Calculated properties

At the derived from a search for surface states (r2SCAN+rVV10) level, AgZn2InTe4 [No. 121] (remark: may differ on a face or cut of like energy) shows a semi-local surface gap normalised to the bulk value, Eg,surf/Eg,bulk of 96 %.